Calculated properties

r2SCAN gives lithium closo-decaborate (space group P6_422) an optical permittivity ε_opt of 2.81, an ε_ionic of 1.70, a real part of the refractive index of 1.67, a refractive index anisotropy (Δn) of 0.027, a below-gap reflectance of 0.064 and an αe of 18.8 Å³ per formula unit.
HSE06 predicts that strontium nitride fluoride (space group R-3m) has an optical permittivity ε_opt of 3.95, a real part of the refractive index of 1.99, a refractive index anisotropy (Δn) of 0.164, a below-gap reflectance of 0.109 and an αe of 8.92 Å³ per formula unit.
HSE06 gives Zr3La4O12 (space group P-1) an optical permittivity ε_opt of 4.07, a real part of the refractive index of 2.02, a refractive index anisotropy (Δn) of 0.049, a below-gap reflectance of 0.114 and an αe of 34.4 Å³ per formula unit.
HSE06 gives In2Ba4Te2S5 (space group P4/mbm) an optical permittivity ε_opt of 5.68, a real part of the refractive index of 2.38, a refractive index anisotropy (Δn) of 0.102, a below-gap reflectance of 0.167 and an αe of 56.2 Å³ per formula unit.
HSE06 predicts that Cd4Te3S (space group Pmm2) has an optical permittivity ε_opt of 6.69, a real part of the refractive index of 2.59, a refractive index anisotropy (Δn) of 0.019, a below-gap reflectance of 0.196 and an αe of 39.9 Å³ per formula unit.
r2SCAN gives SrY2PdO5 (space group P4/mbm) (remark: has imaginary modes) an optical permittivity ε_opt of 4.86, an ε_ionic of 42.8, a real part of the refractive index of 2.20, a refractive index anisotropy (Δn) of 0.119, a below-gap reflectance of 0.141 and an αe of 16.2 Å³ per formula unit.
HSE06 gives BaGeSiS4 (space group P2_1/m) an optical permittivity ε_opt of 4.89, a real part of the refractive index of 2.21, a refractive index anisotropy (Δn) of 0.196, a below-gap reflectance of 0.142 and an αe of 24.0 Å³ per formula unit.
HSE06 gives YPSe2S2 (space group P-1) an optical permittivity ε_opt of 5.38, a real part of the refractive index of 2.32, a refractive index anisotropy (Δn) of 0.271, a below-gap reflectance of 0.158 and an αe of 21.1 Å³ per formula unit.
HSE06 predicts that SnCu2BaSeS3 (space group P1) has an optical permittivity ε_opt of 6.05, a real part of the refractive index of 2.46, a refractive index anisotropy (Δn) of 0.375, a below-gap reflectance of 0.178 and an αe of 29.0 Å³ per formula unit.
HSEsol predicts that Ba3NiTa2O9 (space group P-3m1) has an optical permittivity ε_opt of 4.41.
r2SCAN+U gives Ti3GeO7 (space group P2_1/m) (remark: has imaginary modes) an optical permittivity ε_opt of 5.83, a real part of the refractive index of 2.41, a refractive index anisotropy (Δn) of 0.093, a below-gap reflectance of 0.172, an αe of 19.1 Å³ per formula unit and a wavenumber of the highest-lying longitudinal polar phonon of 960 cm-1.
HSE06 predicts that Ru3Sr2O8 (space group C2/m) has an optical permittivity ε_opt of 5.21, a real part of the refractive index of 2.28, a refractive index anisotropy (Δn) of 0.643, a below-gap reflectance of 0.153 and an αe of 25.1 Å³ per formula unit.
HSE06 gives ScCuSrS3 (space group Cmcm) an optical permittivity ε_opt of 6.18, a real part of the refractive index of 2.49, a refractive index anisotropy (Δn) of 0.218, a below-gap reflectance of 0.182 and an αe of 18.2 Å³ per formula unit.
HSE06 predicts that KCoPO4·H2O (space group Pc) has an optical permittivity ε_opt of 2.61, a real part of the refractive index of 1.61, a refractive index anisotropy (Δn) of 0.055, a below-gap reflectance of 0.055 and an αe of 9.19 Å³ per formula unit.
r2SCAN and r2SCAN+rVV10 predicts that ScBiSe3 (space group P2_1/m) has an optical permittivity ε_opt of 10.1, an ε_ionic of 20.8, a real part of the refractive index of 3.19, a refractive index anisotropy (Δn) of 0.508, a below-gap reflectance of 0.273 and an αe of 24.6 Å³ per formula unit.
r2SCAN and r2SCAN+rVV10 predicts that AuK2P (space group Cmcm) has an optical permittivity ε_opt of 6.32, an ε_ionic of 4.84, a real part of the refractive index of 2.51, a refractive index anisotropy (Δn) of 0.801, a below-gap reflectance of 0.186 and an αe of 16.6 Å³ per formula unit.
HSE06 predicts that RuInF6 (space group R-3) has an optical permittivity ε_opt of 2.56, a real part of the refractive index of 1.60, a refractive index anisotropy (Δn) of 0.023, a below-gap reflectance of 0.053 and an αe of 8.76 Å³ per formula unit.
HSE06 predicts that K2LiN3H6 (space group P4_2/m) has an optical permittivity ε_opt of 2.45, a real part of the refractive index of 1.56, a refractive index anisotropy (Δn) of 0.023, a below-gap reflectance of 0.049 and an αe of 10.6 Å³ per formula unit.
HSE06 gives OsY2NaO6 (space group P2_1/c) an optical permittivity ε_opt of 4.28, a real part of the refractive index of 2.07, a refractive index anisotropy (Δn) of 0.073, a below-gap reflectance of 0.121 and an αe of 15.3 Å³ per formula unit.
HSE06 gives KP4N7 (space group Pnma) an optical permittivity ε_opt of 3.74, a real part of the refractive index of 1.93, a refractive index anisotropy (Δn) of 0.017, a below-gap reflectance of 0.101 and an αe of 16.1 Å³ per formula unit.
r2SCAN gives zinc silicate phase II an optical permittivity ε_opt of 3.22, a lowest zone-center optical phonon frequency of 104 cm-1, a maximum phonon frequency ω_max at Γ (with NAC) of 991 cm-1 and a mean polar phonon frequency of 167 cm-1.
r2SCAN predicts that Mg2SrBa3Si4O14 (space group Cm) has an optical permittivity ε_opt of 2.80, an ε_ionic of 5.05, a real part of the refractive index of 1.67, a refractive index anisotropy (Δn) of 0.028, a below-gap reflectance of 0.063 and an αe of 31.9 Å³ per formula unit.
HSE06 gives SrNiTeO6 (space group P312) an optical permittivity ε_opt of 4.28, a real part of the refractive index of 2.07, a refractive index anisotropy (Δn) of 0.442, a below-gap reflectance of 0.121 and an αe of 14.8 Å³ per formula unit.
HSE06 predicts that AlGaO3 (space group Pna2_1) has an optical permittivity ε_opt of 3.34, a real part of the refractive index of 1.83, a refractive index anisotropy (Δn) of 0.029, a below-gap reflectance of 0.086 and an αe of 4.98 Å³ per formula unit.
HSE06 gives Y2Cs3I9 (space group P6_3/mmc) an optical permittivity ε_opt of 3.51, a real part of the refractive index of 1.87, a refractive index anisotropy (Δn) of 0.006, a below-gap reflectance of 0.093 and an αe of 69.4 Å³ per formula unit.
r2SCAN gives Y3Si5ON9 (space group Pbcm) an optical permittivity ε_opt of 4.68, an ε_ionic of 9.75, a real part of the refractive index of 2.16, a refractive index anisotropy (Δn) of 0.029, a below-gap reflectance of 0.135 and an αe of 28.2 Å³ per formula unit.
HSE06 predicts that orthorhombic lead(II) chloride has an optical permittivity ε_opt of 4.55, a real part of the refractive index of 2.13, a refractive index anisotropy (Δn) of 0.054, a below-gap reflectance of 0.131 and an αe of 10.0 Å³ per formula unit. Measurements on it find an electronic permittivity of 4.5 (square of refractive index) and a refractive index of 2.217 (293 K).
r2SCAN+U and r2SCAN+U+rVV10 predicts that Mo3CsBr3Cl4 (space group P-31c) has an optical permittivity ε_opt of 3.91, a real part of the refractive index of 1.98, a refractive index anisotropy (Δn) of 0.013, a below-gap reflectance of 0.108, an αe of 37.5 Å³ per formula unit and a wavenumber of the highest-lying longitudinal polar phonon of 363 cm-1.
HSE06 gives CuBa2O2Cl (space group R-3m) an optical permittivity ε_opt of 3.23, a real part of the refractive index of 1.80, a refractive index anisotropy (Δn) of 0.077, a below-gap reflectance of 0.081 and an αe of 15.3 Å³ per formula unit.
r2SCAN+U and HSE06 predicts that W4MgO12 (space group P1) has an optical permittivity ε_opt of 10.5, an ε_ionic of 28.7, a real part of the refractive index of 3.24, a refractive index anisotropy (Δn) of 0.574, a below-gap reflectance of 0.279 and an αe of 37.6 Å³ per formula unit.
r2SCANh predicts that ilmenite-type ZnGeO3 (space group R-3) has an optical permittivity ε_opt of 3.81, a lowest zone-center optical phonon frequency of 136 cm-1 and a maximum phonon frequency ω_max at Γ (with NAC) of 729 cm-1.
HSE06 predicts that N2O3 (space group P212121) has an optical permittivity ε_opt of 2.60, a real part of the refractive index of 1.61, a refractive index anisotropy (Δn) of 0.145, a below-gap reflectance of 0.055 and an αe of 5.48 Å³ per formula unit.